DFT-PBEsol gives a Ga-for-Ge substitution (Ga_Ge) (site 4 of 9) in SnGe₉Si₂ [Cm, no. 8] (1 out of 27) a substitutional energy of 0.14 eV.
hybrid DFT (HSE06) gives an Al interstitial (Alᵢ) in non-crystalline Al₅₀N₅₀ (at.%) (site-averaged) (remark: this method missed its lab check in oxides; a learned potential made the glass; only 3 of 6 sites gave a value) a vertical defect level above E_v, charge state +1 to +2 of 0.58 eV and a vertical transition level (+1 → +2), depth below the conduction band minimum of 2.85 eV.
DFT (r2SCAN) predicts that K₂BaPb₃O₈ [R3m, no. 160] has an energy above the convex hull of 74 meV atom⁻¹, a cohesive energy E_c of 3.94 eV atom⁻¹, a ρ of 6.35 g cm⁻³ and a ΔE_f with SOC of -1.391 eV atom⁻¹.
r2SCAN+rVV10 gives non-crystalline Si₀.₇₈Zr₀.₂₂O₀.₃₄₈N₁.₁₀₁ (remark: a learned potential made the glass) a mass density of 3.67 g cm⁻³.
r2SCAN+rVV10 predicts that Ta (110)/C49-type TiSi₂ (010) (remark: this method failed its lab check) has an interface separation energy of 4.28 J/m2, a work of adhesion (capped at twice the metal surface energy) of 4.28 J/m2 and a contact angle (CA) of 60 °.
DFT (r2SCAN) predicts that pseudo-hollandite RbCr₅Se₈ (T = 300 K) has a median phonon group velocity (heat-carrying modes, κ_max direction) of 1.5 km s⁻¹ and a median relaxation time of heat-carrying phonons along the highest-κ direction of 5.2 ps.
r2SCAN+rVV10 predicts that amorphous Ge33In11Te56 (remark: a learned potential made the glass) has a constant-volume specific heat (harmonic approximation, 500 K) of 0.228 J/(g K) and a constant-volume specific heat (harmonic approximation, 600 K) of 0.229 J/(g K).
DFT (r2SCAN) gives Ca2CuRhN2 [Pmmm] a ħω_p (intraband, unscreened) of 4.05 eV, a lowest principal unscreened plasma frequency of 0.61 eV, an energy of the lowest plasmon mode of 11.95 eV, a percentage of solar radiation absorbed by an opaque slab of 55 % and a spectral width of the hyperbolic regime of 1.78 eV.